Simulation summary

Calculations on ScCo (Pm-3m) with r2SCAN meta-GGA yield a σ_abs/V for a small spherical nanoparticle in water at λ = 400–700 nm of 13 μm²/μm³ and a σ_abs/V for a small spherical nanoparticle in water at λ = 700–1350 nm of 4.6 μm²/μm³.